First-principles data

| formula | space group | theory | colour CIELAB (L*) | colour CIELAB (a*) | colour CIELAB (b*) | colour CIELAB (C*) |
|---|---|---|---|---|---|---|
| monoclinic Ba3In3Zn2 | #12 | r2SCAN | 78 | 1 | 9 | 9 |
| CaNi2Ga2 | P4/nmm | r2SCAN | 83 | -1 | 8 | 8 |
| tetragonal Ag4As3Ba2Sb | #115 | r2SCAN | 66 | -6 | -6 | 8 |
| rhombohedral Rh7Sn2Sr3 | #166 | r2SCAN | 81 | 1 | 5 | 5 |
| monoclinic Ga6Sn2Zn | #12 | r2SCAN | 91 | 1 | 0.00 | 1 |
| tetragonal Ag7MgSr2 | #115 | r2SCAN | 90 | -2 | 4 | 5 |
| hexagonal RuV3Zr2 | #194 | r2SCAN | 81 | 1 | 2 | 2 |
| orthorhombic NiPt4Ta | #65 | r2SCAN | 82 | 5 | 0.00 | 5 |
| rhombohedral AlAu4LaZn2 | #166 | r2SCAN | 85 | -2 | 3 | 3 |
| tetragonal CoIrTi2Y | #107 | r2SCAN | 75 | 1 | -1 | 1 |
| cubic Au6Ca2Si | #225 | r2SCAN | 85 | 1 | -5 | 5 |
| Ca8PtAu2 | C2/m | r2SCAN | 85 | 0.00 | 3 | 3 |
| Ti4NbCo5 | P4/mmm | r2SCAN | 75 | 2 | -4 | 4 |
| Y2Rh3Ir2B4 | Fmmm | r2SCAN | 77 | 1 | 4 | 5 |
| La3Cd2As6 | C2/m | r2SCAN | 69 | -2 | -2 | 3 |
| Nb3Si2 | P4/mbm | r2SCAN | 77 | 2 | 4 | 5 |
| orthorhombic Cu2Ge3La2 | #63 | r2SCAN | 77 | 1 | 1 | 2 |
| hexagonal Co2SbTe2 | #194 | r2SCAN+rVV10 | 73 | 4 | -3 | 5 |
| orthorhombic AlB2CoFe | #38 | r2SCAN | 70 | 4 | 1 | 4 |
| hexagonal InN2Sc4Sn | #187 | r2SCAN | 76 | 2 | 8 | 8 |
| hexagonal CuHoSi | #194 | r2SCAN | 77 | 4 | 23 | 24 |
| Y5Ir4Zn | P4/mmm | r2SCAN | 77 | 7 | 19 | 20 |
| tetragonal AuIrTiZn | #99 | r2SCAN | 78 | 2 | 2 | 3 |
| orthorhombic AcB2Ru2 | #70 | r2SCAN | 76 | -2 | 1 | 2 |
| tetragonal CuMnTi2 | #123 | r2SCAN | 75 | 4 | 2 | 4 |
| monoclinic CuLa2Pt | #11 | r2SCAN | 74 | 2 | 9 | 9 |